Simulation summary

With DFT-r2SCAN, we obtain for Al3YC3 in P63/mmc, #194 a cell volume (14 atoms) of 175.0 Å³.
Calculations on MgO in Fm-3m with DFT-PBEsol yield a cell volume V (8 atoms) of 74.82 Å³ and a volume per atom of 9.353 Å³.
With DFT-r2SCAN, we obtain for ZnLiRbTeS in C2221, #20 a volume of the conventional unit cell (20 atoms) of 525.3 Å³ and a volume per atom of 26.26 Å³.
Calculations on BaPuTi2O6 in Pmmm with r²SCAN+U yield a unit cell volume of 247.6 Å³ and a number of formula units Z of 2.
With DFT-HSE06, we obtain for Al2AgLiTe4 in I-42m, #121 a cell volume V (16 atoms) of 482.0 Å³ and a volume per atom of 30.12 Å³.
Calculations on PbNa2GeO4 in I222 with DFT-PBEsol yield a conventional cell volume (16 atoms) of 223.0 Å³.
With DFT-HSE06, we obtain for AlSc3C in Cmmm, #65 a cell volume V of 367.2 Å³ and a number of formula units Z of 4.
With PET-OMAD-S (machine-learned potential), we obtain for ordered Si0.125Ge0.875 in Cm, #8 a unit cell volume of 357.7 Å³ and a number of atoms in the cell of 16.
With r²SCAN0, we obtain for AgY in Pm-3m, #221 a cell volume V (Z = 1) of 47.94 Å³.
Calculations on Ag2BaGe3 in P6/mmm, #191 with r²SCAN+D3(BJ)-ATM yield a volume of the conventional unit cell (6 atoms) of 132.0 Å³.
With BEEF-vdW, we obtain for GaCdAsS in R3m, #160 a volume of the unit cell (hexagonal axes) of 302.9 Å³ and a number of formula units Z of 3.
Calculations on stillwellite-type calcium borophosphate with SevenNet-l3i5 (machine-learned potential) yield a cell volume V (24 atoms) of 264.1 Å³ and a volume per atom of 11.00 Å³.
With r²SCAN+SOC, we obtain for GaInS2 in C2/c, #15 a conventional cell volume of 397.7 Å³, a number of formula units Z of 4 and a volume per atom of 24.86 Å³.
Calculations on NbTi2Si3C6 in P3m1 with DFT (LDA) yield a cell volume V of 138.5 Å³ and a number of formula units Z of 1.
Calculations on Pd21Cr2Ti5 in P-3m1, #164 with DFT-PBE yield a cell volume (Z = 1) of 422.0 Å³.
With r²SCAN+rVV10, we obtain for Li6Cd5SnSb4 in P1 a unit cell volume of 371.4 Å³ and a number of formula units Z of 1.
With PET-OMat-S (machine-learned potential), we obtain for AlHf6SiC4 in P-6m2, #187 a cell volume (12 atoms) of 180.3 Å³ and a volume per atom of 15.03 Å³.
With DFT-r2SCAN, we obtain for MgTm2Ge2 in P4/mbm, #127 a unit cell volume of 213.2 Å³ and a number of formula units Z of 2.
Calculations on MnAl2O4 spinel in Fd-3m with PBE+U yield a conventional cell volume (56 atoms) of 571.8 Å³.
With rev-vdW-DF2, we obtain for PtGeSb2Te5 in P3m1, #156 a unit cell volume (9 atoms) of 253.5 Å³.
Calculations on BaSrAg2Zn2 in P-3m1 with DFT-r2SCAN yield a volume of the unit cell of 164.7 Å³, a number of atoms in the cell of 6 and a volume per atom of 27.45 Å³.
Calculations on Al2SrBaAs2 in Pm, #6 with DFT-PBE yield a volume of the conventional unit cell of 171.2 Å³, a number of formula units Z of 1 and a volume per atom of 28.53 Å³.
With PET-OMat-S (machine-learned potential), we obtain for CoIr3Ru3 in R3m, #160 a volume of the unit cell (hexagonal axes) of 288.9 Å³ and a number of formula units Z of 3.
With DFT-r2SCAN, we obtain for Ir2Ca2K2O9 in C2, #5 a unit cell volume (Z = 2) of 394.5 Å³ and a volume per atom of 13.15 Å³.
With r²SCAN+D3(BJ), we obtain for ReTa2S3Se3 in Cm, #8 a unit-cell volume of 360.3 Å³ and a number of formula units Z of 2.
Calculations on NiAs-type TiSe in P63/mmc with DFT-PBE yield a volume of the conventional unit cell of 69.01 Å³ and a number of atoms in the cell of 4.
Calculations on half-Heusler SnCuMg with PET-OMat-S (machine-learned potential) yield a unit cell volume of 242.2 Å³ and a number of formula units Z of 4.
Calculations on Be2MgPN in C2/m, #12 with DFT-PBEsol yield a conventional cell volume of 214.2 Å³, a number of atoms in the cell of 20 and a volume per atom of 10.71 Å³.
With EAM (force field), we obtain for Pd7Pt5 in Cm, #8 a unit cell volume (Z = 2) of 353.2 Å³.
Calculations on NiMn in P4/mmm, #123 with AM05 yield a cell volume (Z = 1) of 22.02 Å³.
With DFT-r2SCAN, we obtain for Ag5Sr in F-43m, #216 a cell volume (Z = 4) of 500.6 Å³.
With DFT-r2SCAN, we obtain for SnPbSTe in Pmm2, #25 a unit cell volume (8 atoms) of 239.7 Å³ and a volume per atom of 29.96 Å³.